DFT results

PdRh$_2$Sn (Fm$\bar{3}$m) by PBEsol → mass density 11.75 g cm⁻³, Fermi-level density of states 1.68 per eV per atom
Ca3Cu2O4Br2 (I4/mmm) by r²SCAN+rVV10 → mass density 4.54 g cm⁻³, formation energy ΔE$_{cp}$ relative to the most competing phases -4 meV/atom, cohesive energy 4.81 eV/atom